DFT results

When Ge1 Sc1 Te4 (No. 36) is calculated with r2SCAN+D4, the barrier height for layer gliding is 6.03 meV Å⁻² and the interlayer slip barrier (harder-to-shear interface if there are two) is 6.03 meV Å⁻². We ran r2SCAN+rVV10 on C4H12Br4Se2Te (No. 14) and found that its incompressibility is 11 GPa.